Calculated properties

* Ru2IrNi (space group Pmm2, no. 25): MACE-MPA-0 (machine-learned potential) lowest optical phonon at the zone centre (negative if imaginary) 110.3 cm⁻¹
* HfSe3 (space group P21/m, no. 11), -0.5% biaxial strain in the (001) plane: r2SCAN+D3(BJ) lowest optical phonon at the zone centre (negative if imaginary) 49.12 cm⁻¹
* rock-salt TiC, +2% uniaxial strain along [111], other dimensions held: PET-MAD-S 1.6 (machine-learned potential) lowest optical phonon at the zone centre (negative if imaginary) 446.8 cm⁻¹
* YZrIn2 (space group Fm-3m, no. 225): SevenNet-l3i5 (machine-learned potential) lowest optical phonon at the zone centre (negative if imaginary) 105.9 cm⁻¹